We ran r2SCAN on Ru6PdPt6Cu3Au5 (Cm) and found that its total magnetic moment is 0.00 μB/formula unit.